Q: What does r²SCAN+U give for Sr2CoPoO6 (space group P21/c)?
A: The distance between the nearest polonium and oxygen atoms is 2.05 Å, the distance between the nearest cobalt and oxygen atoms is 2.08 Å and the distance between the nearest strontium and oxygen atoms is 2.52 Å.